Ba3Ni2Sb4 [#12] by r2SCAN+rVV10 -> volume 31.6 Å³/atom
In4WO5 [#164] by r2SCAN meta-GGA -> volume 14.6 Å³/atom
Ti3MnFe2Co2 [R-3m] by r2SCAN meta-GGA -> volume 12.7 Å³/atom
AuGeTaO5 [#15] by r2SCAN meta-GGA -> volume 13.8 Å³/atom